r²SCAN run on CuAlCl4 in P-42c finished: total magnetic moment = 0.00 μB per formula unit
r²SCAN+U run on NaNiO2 in C2/c (remark: the magnetic order is undecided) finished: total spin moment = 1.0 μB/formula unit
r²SCAN run on Cs2Sc9Te12 in No. 162 finished: net magnetic moment = 0.00 μB/formula unit
r²SCAN run on AlNbSn4Th3 in No. 63 finished: net moment = 0.00 μB/formula unit
r²SCAN+rVV10 run on BaAg2Se2 in P63/mmc finished: magnetic moment = 0.00 μB per formula unit
vdW-DF run on NbO4V in No. 14 (remark: other calculations of this phase find no net moment) finished: total spin moment = 1.99 μB/formula unit
r²SCAN+rVV10 run on gamma-CMo finished: net moment m per formula unit = 0.00 μ_B
r²SCAN+rVV10 run on Bi2InTe4 in R-3m finished: net magnetic moment = 0.00 μB per formula unit
r²SCAN+U run on Mo2NiO6 in No. 12 finished: magnetic moment = 0.00 μB per formula unit
TPSS run on B2 CoHf in Pm-3m finished: total magnetic moment = 0.96 μB/formula unit
PBE+U run on NiO6Sr2W in No. 87 finished: M_tot = 0.00 μB per formula unit
GGA-PBEsol run on InMo4Se8 in No. 216 finished: total spin moment = 0.85 μB per formula unit
r²SCAN+U run on Li16Mn7O48SiTe8 in No. 146 finished: total magnetic moment = 21.00 μB/formula unit
r²SCAN run on CoIn2Y6 in No. 44 finished: magnetic moment = 2.01 μB/formula unit
r²SCAN run on B2F8Sr in No. 87 finished: net magnetic moment = 0.00 μB per formula unit
HISS run on NbNi8 in I4/mmm (remark: doubtful: the cell isn't fully relaxed) finished: total magnetic moment = 4.91 μB per formula unit
r²SCAN run on BaF4O4Pd2Sr3 in No. 99 finished: total spin moment = 0.15 μB per formula unit
r²SCAN run on Ni3BeSi4 in R-3m finished: magnetic moment = 0.00 μB/formula unit
r²SCAN run on AgAl2Fe in No. 12 finished: net moment m per formula unit = 0.00 μ_B
r²SCAN+rVV10 run on Br6CuNp in No. 5 finished: net magnetic moment = 0.00 μB per formula unit
r²SCAN+rVV10 run on InAl2N3 in Cmc21 finished: net magnetic moment = 0.00 μB per formula unit
GGA-PBEsol run on ilmenite NaBiO3 in R-3 finished: net moment m per formula unit = 0.00 μ_B
r²SCAN+D4 run on PtS2 in No. 166 finished: magnetic moment per formula unit = 0.00 μB
r²SCAN run on AlCuPt4 in No. 11 finished: net magnetic moment = 0.00 μB/formula unit
GGA-PBE run on CrPt6Ge in Fm-3m finished: M_tot = 3.07 μB per formula unit
HSE run on Cu3H4Li in No. 62 finished: total magnetic moment per formula unit = 0.00 μB
HSE run on GaO5SrTa in No. 15 finished: M_tot = 0.00 μB per formula unit
r²SCAN run on Li5Sn2 in R-3m finished: total magnetic moment = 0.00 μB per formula unit
r²SCAN run on Ni13O14 in No. 148 finished: M_tot = 0.00 μB per formula unit
LDA run on CoMnSc in No. 74 (remark: not the ground state) finished: total magnetic moment per formula unit = 0.86 μB
r²SCAN+U run on NiO6Sr2Ti in No. 225 finished: total magnetic moment = 0.00 μB/formula unit
r²SCAN run on Ag3Cl6Rh in No. 14 finished: total spin moment = 0.00 μB/formula unit